Computed values

CaNi2P2 (I4/mmm) was studied in PBEsol, where its volume of the unit cell equals 138.1 Å³ and its number of formula units Z equals 2. Within MACE-MPA-0 (machine-learned potential), BaPbSr2Hf4O12 (I4/mmm) is found to have a unit cell volume (40 atoms) of 576.1 Å³. B4 MgO was studied in PBE, where its conventional cell volume (Z = 2) equals 48.82 Å³. K2MgZnSTe2 (Cm) was studied in LDA, where its volume of the conventional unit cell (14 atoms) equals 405.3 Å³.